First-principles data

When MnHf(SO4)3 (R3c) is calculated with r2SCAN+U, the mean phonon frequency (Mn) is 188 cm-1, the mean phonon frequency (Hf) is 163 cm-1, the mean phonon frequency (S) is 700 cm-1 and the mean phonon frequency (O) is 505 cm-1.
We ran r²SCAN on a random substitutional alloy of Zr0.75V0.25N (Fm-3m) and found that its mean sizes of spin moments in atomic spheres (V) is 1.75 μB.
When tetragonal Ti5Si2Te (I4/mcm) is calculated with r²SCAN, the colour CIELAB (L*) is 75, the colour CIELAB (a*) is -2, the colour CIELAB (b*) is 5 and the colour CIELAB (C*) is 5.
When monoclinic C4H4ILiO5 (P21/c) is calculated with r2SCAN+rVV10, the formation energy is -0.9 eV per atom.
We ran r2SCAN+rVV10 on orthorhombic RbH2Cl (Pmmn) and found that its quadrupole coupling size (H) is 0.219 MHz, its highest NQR line (H) is 0.165 MHz, its field gradient Vzz (Cl) is 0.087 ×10²¹ V/m², its field gradient's asymmetry (Cl) is 0.60, its quadrupole coupling size (Cl) is 0.171 MHz and its highest NQR line (Cl) is 0.091 MHz.
When hexagonal MnRhZn6 (P-6m2) is calculated with r²SCAN, the site moments (Mn) is 3.66 μB and the site moments (Rh) is 0.06 μB.
When orthorhombic LaLuS3 (Cmcm) is calculated with r²SCAN, the hole mass (along c) is 0.33 m_e, the hole mass (along a) is 1.2 m_e and the hole mass (along b) is 1.3 m_e.
When cubic hafnium oxide (111) on hexagonal gallium nitride (10-10) is calculated with r2SCAN+rVV10 with HSE06 band edges, the valence offset (film less substrate) is -1.51 eV and the conduction offset (film less substrate) is 0.72 eV. Experiment gives the interface of GaN with HfO2 a valence band offset of 0.3 eV (in size) and a conduction band offset of 1 eV (HfO2's edge is the higher, plasma-enhanced ALD film, in situ XPS/UPS).
When tetragonal MgHgSn2P4 (I-4) is calculated with r2SCAN + spin-orbit coupling (remark: The undoped crystal's own electrons and holes change the coefficient by 10 μV/K or more up to 10¹⁸ per cm³ at 900 K, and the second set's often at heavier doping and lower temperature too. Those values hang on the gap, and on giving electrons and holes the same relaxation time. r2SCAN usually makes a gap too narrow. HSE06 gives these bands a gap of 1.33 eV), the undoped Seebeck coefficient (600 K) is -540 μV/K and the undoped Seebeck coefficient (900 K) is -333 μV/K.
We ran HSE06 on orthorhombic Hf2ZrN4 (Pnma) and found that its computed band gap is 0.7 eV.
We ran r2SCAN+rVV10 on triclinic C14H15N5S2 (P-1) and found that its mean Bader charge (C) is 0.25 e, its mean Bader charge (H) is 0.12 e, its mean Bader charge (N) is -1.12 e and its mean Bader charge (S) is 0.11 e.
When a neutral vanadium-site vacancy in monoclinic ZrVSe4 (P21) (24-atom host supercell) is calculated with PBEsol, the mean outward shift of the defect site's first shell of neighbours is 0.102 Å and the largest shift of a host atom is 0.382 Å.
When trigonal ThPbI6 (P-31c) is calculated with r²SCAN, the formation energy is -1.3 eV per atom.
We ran r2SCAN+rVV10 on orthorhombic ZrSnS3 (Pnma) and found that its elastic constant (C11) is 41.8 GPa, its elastic constant (C12) is 22.8 GPa, its elastic constant (C13) is 21.6 GPa, its elastic constant (C22) is 111 GPa, its elastic constant (C23) is 14.6 GPa and its elastic constant (C33) is 43.1 GPa.
We ran r²SCAN on tetragonal ZrIn3 (I4/mmm) and found that its resistivity times mean free path along worst axis is 40.7 ×10⁻¹⁶ Ω m².
When conduction electrons in monoclinic In2Te5 (C2/m) is calculated with r2SCAN + spin-orbit coupling (remark: The undoped crystal's own electrons and holes change the coefficient by 10 μV/K or more up to 10¹⁸ per cm³ at 900 K, and the second set's often at heavier doping and lower temperature too. Those values hang on the gap, and on giving electrons and holes the same relaxation time. r2SCAN usually makes a gap too narrow), the highest power factor over relaxation time (300 K) is 5.2 ×10¹⁰ W/(m K² s), the highest power factor over relaxation time (600 K) is 17 ×10¹⁰ W/(m K² s) and the highest power factor over relaxation time (900 K) is 31 ×10¹⁰ W/(m K² s).
We ran PET-OMat-S (machine-learned potential) on tetragonal TaTiSi (I4/mmm) and found that its formation energy is -0.6 eV per atom.
When Rb3Tl3CrCl8 (C2/m) is calculated with r2SCAN+U+rVV10, the mean electron effective mass is 3.90 electron masses.
When rhombohedral LuCuO2 (R-3m) is calculated with r²SCAN, the gap slope with pressure is 21.7 meV/GPa, the computed gap slope with log volume is -2.85 eV, the computed least direct gap slope with log volume is 0.65 eV and the hydrostatic bulk modulus is 131 GPa.
We ran HSE06 + spin-orbit coupling on holes in BiScV2O8 (P-3m1) and found that its Seebeck coefficient at 900 K (doping 1e+18 per cm³) is 773 μV/K, its Seebeck coefficient at 900 K (doping 1e+19 per cm³) is 574 μV/K, its Seebeck coefficient at 900 K (doping 1e+20 per cm³) is 376 μV/K and its Seebeck coefficient at 900 K (doping 1e+21 per cm³) is 178 μV/K.
When p-type transport in trigonal CaAl2C2 (P-3m1) is calculated with r2SCAN + spin-orbit coupling (remark: The undoped crystal's own electrons and holes change the coefficient by 10 μV/K or more up to 10¹⁸ per cm³ at 900 K, and the second set's often at heavier doping and lower temperature too. Those values hang on the gap, and on giving electrons and holes the same relaxation time. r2SCAN usually makes a gap too narrow. HSE06 gives these bands a gap of 1.59 eV), the highest power factor over relaxation time (with a coefficient of at least 100 microvolt per K, 300 K) is 18 ×10¹⁰ W/(m K² s).
We ran PBEsol on trigonal Al3As2Sb (P3m1) (pressure: 2 GPa) (remark: without LO-TO splitting) and found that its highest zone-center phonon frequency is 385 cm⁻¹.
We ran r2SCAN+rVV10 on Pm-3m Sc3InN(100) on Im-3m Mo(100) and found that its work of separation is 4.99 J/m², its shortest distance across is 2.16 Å and its contact potential is -0.659 eV.
When orthorhombic Sc4Ga3Sn (Imm2) is calculated with r²SCAN (remark: metallic, and in good metals electrons carry most of the heat), the bulk over shear modulus is 1.64, the longitudinal sound speed is 5.40 km/s, the transverse sound speed is 3.14 km/s, the mean sound speed is 3.48 km/s, the Debye temperature is 376 K and the minimum lattice thermal conductivity is 0.86 W/(m K).